Task: estimate the r2SCAN shifted to the HSE06 gap result for Mo6PaS8 in #148.
Answer: calculated onset above band gap 0.31 eV, onset of direct absorption at 10 per μm 2.16 eV, direct absorption at 589 nm 8.5 per μm and efficiency of an ideal solar cell 0.5 μm thick by direct absorption 22.8 %

Task: estimate the r2SCAN+rVV10 shifted to the HSE06 gap result for Hg3TlSb2Br3 in #57.
Answer: calculated onset above band gap 0.31 eV, onset of direct absorption at 10 per μm 2.39 eV, direct absorption at 589 nm 1.5 per μm and efficiency of an ideal solar cell 0.5 μm thick by direct absorption 21.1 %

Task: estimate the r2SCAN+rVV10 shifted to the HSE06 gap result for PuCu2Ba2Se5 in #12.
Answer: calculated onset above band gap 0.39 eV, onset of direct absorption at 10 per μm 0.90 eV, direct absorption at 589 nm 12 per μm and efficiency of an ideal solar cell 0.5 μm thick by direct absorption 1.6 %

Task: estimate the r2SCAN+U shifted to the HSE06 gap result for TcNiTlF6 in #74.
Answer: calculated onset above band gap 0.07 eV, onset of direct absorption at 10 per μm 3.86 eV, direct absorption at 589 nm 0.00 per μm and efficiency of an ideal solar cell 0.5 μm thick by direct absorption 5.1 %

Q: What does r2SCAN shifted to the HSE06 gap+SOC give for RhBiLa2O6 in #14?
A: The calculated onset above band gap is 0.23 eV, the onset of direct absorption at 10 per μm is 2.79 eV, the direct absorption at 589 nm is 0.00 per μm and the efficiency of an ideal solar cell 0.5 μm thick by direct absorption is 9.2 %.